DFT results

Ag2CdZrS4 (I-42m) by DFT-r2SCAN -> lowest optical phonon frequency at Γ (imaginary shown as negative) 36.85 cm⁻¹
Cr2MoVN4 (P3m1), +1.6% biaxial strain in the (0001) plane by DFT-PBEsol -> lowest optical phonon frequency at Γ (imaginary shown as negative) 158.3 cm⁻¹
ScY3Ga2N6 (P3m1) by DFT-PBEsol -> lowest optical phonon frequency at Γ (imaginary shown as negative) 56.20 cm⁻¹
AlInAsBi (Pmm2) by DFT-r2SCAN -> lowest optical phonon frequency at Γ (imaginary shown as negative) 48.27 cm⁻¹
CuInSn (Ima2) by DFT-r2SCAN -> lowest optical phonon frequency at Γ (imaginary shown as negative) 70.50 cm⁻¹
BeZn2S3 (Imm2), under 6 GPa by DFT-r2SCAN -> lowest optical phonon frequency at Γ (imaginary shown as negative) 90.67 cm⁻¹, direction-averaged optical dielectric constant 5.360, isotropically averaged refractive index n(λ → ∞) 2.315
ZnGeAsSb (Cc) by DFT-PBEsol -> lowest optical phonon frequency at Γ (imaginary shown as negative) 54.85 cm⁻¹
Ag4O3 (I4_1/amd), with the lattice vectors of Cu4O3 by MACE-MPA-0 (machine-learned potential) -> lowest optical phonon frequency at Γ (imaginary shown as negative) -91.33 cm⁻¹
ZrHgS2 (R-3m) by PET-OMAD-S (machine-learned potential) -> lowest optical phonon frequency at Γ (imaginary shown as negative) 19.57 cm⁻¹
Cd3STe2 (Cmc2_1) by DFT-r2SCAN -> lowest optical phonon frequency at Γ (imaginary shown as negative) 31.55 cm⁻¹, average κ_L at 300 K 3.852 W/mK, average lattice thermal conductivity of the isotopically pure crystal at 300 K 3.904 W/mK
iron monoboride (Pnma), with the lattice vectors of VB by DFT-PBEsol -> lowest optical phonon frequency at Γ (imaginary shown as negative) 108.9 cm⁻¹
diindium trioxide (C2/m) by LC-ωPBE -> lowest optical phonon frequency at Γ (imaginary shown as negative) 62.93 cm⁻¹
Ta5W (P-3m1), under 16 GPa by DFT-r2SCAN -> lowest optical phonon frequency at Γ (imaginary shown as negative) 111.9 cm⁻¹
Ba2TiMnO6 (Fm-3m) by DFT-r2SCAN (remark: not the ground state) -> lowest optical phonon frequency at Γ (imaginary shown as negative) -147.1 cm⁻¹
barium aluminum tantalate (Fm-3m) by DFT-PBEsol -> lowest optical phonon frequency at Γ (imaginary shown as negative) 135.1 cm⁻¹, direction-averaged optical dielectric constant 4.704, isotropically averaged refractive index n(λ → ∞) 2.169, refractive index difference n_e − n_o 0.000
orthorhombic lanthanum gallium oxide (Pnma) by DFT-r2SCAN -> lowest optical phonon frequency at Γ (imaginary shown as negative) 65.87 cm⁻¹
AuAl (P-6m2) by PET-OMAD-S (machine-learned potential) -> lowest optical phonon frequency at Γ (imaginary shown as negative) 194.1 cm⁻¹
TaTiGe (I4/mmm) by HSE12s -> lowest optical phonon frequency at Γ (imaginary shown as negative) 76.33 cm⁻¹
Ca4ZnO5 (I4), +5.4% shear strain between [001] and [110] by HISS -> lowest optical phonon frequency at Γ (imaginary shown as negative) 98.58 cm⁻¹
Mg3Si2 (P4/mbm) by DFT-PBEsol -> lowest optical phonon frequency at Γ (imaginary shown as negative) 138.6 cm⁻¹, e-ph resistivity at 300 K (I ∥ ab) 15.91 uOhm cm, ρ_ph(300 K) along c 7.143 uOhm cm, λ_e-ph 0.333, electron mean free path at 300 K 13.73 nm
SrMg2Rh (R3m) by DFT-PBEsol -> lowest optical phonon frequency at Γ (imaginary shown as negative) 83.18 cm⁻¹, e-ph resistivity at 300 K (I ∥ ab) 18.53 uOhm cm, ρ_ph(300 K) along c 37.28 uOhm cm, λ_e-ph 0.297, electron mean free path at 300 K 9.038 nm
NbPtAg4 (F-43m) by DFT-r2SCAN -> lowest optical phonon frequency at Γ (imaginary shown as negative) -52.73 cm⁻¹
WPt2 (Immm), +3% biaxial strain in the (001) plane, other dimensions held by DFT-r2SCAN -> lowest optical phonon frequency at Γ (imaginary shown as negative) 90.98 cm⁻¹
PbMgC2O6 (R-3) by DFT-HSE06 -> lowest optical phonon frequency at Γ (imaginary shown as negative) 84.86 cm⁻¹
LiZn2ScSe4 (I-42m), at 0.5 GPa by DFT-HSE06 -> lowest optical phonon frequency at Γ (imaginary shown as negative) 70.43 cm⁻¹
ZnIn2ZrN4 (I-4), with the lattice vectors of ZnSc2ZrN4 by DFT-r2SCAN -> lowest optical phonon frequency at Γ (imaginary shown as negative) 129.7 cm⁻¹
RbCuSe (P-6m2) by DFT-PBEsol -> lowest optical phonon frequency at Γ (imaginary shown as negative) 76.06 cm⁻¹
LaYCuZn (P4mm) by DFT-PBEsol -> lowest optical phonon frequency at Γ (imaginary shown as negative) 76.97 cm⁻¹
SrMgTaPt2 (I-4m2) by DFT-HSE06 -> lowest optical phonon frequency at Γ (imaginary shown as negative) 98.82 cm⁻¹
TiZn5 (Cmmm), with the lattice vectors of HfZn5 by PET-MAD-S 1.6 (machine-learned potential) -> lowest optical phonon frequency at Γ (imaginary shown as negative) 86.99 cm⁻¹
Hf2TiPt9 (P-3m1), -2.25% biaxial strain in the (0001) plane by PET-OMAD-S (machine-learned potential) -> lowest optical phonon frequency at Γ (imaginary shown as negative) 79.81 cm⁻¹
B2Al4Sb5As (P3m1) by PET-OMAD-S (machine-learned potential) -> lowest optical phonon frequency at Γ (imaginary shown as negative) 34.03 cm⁻¹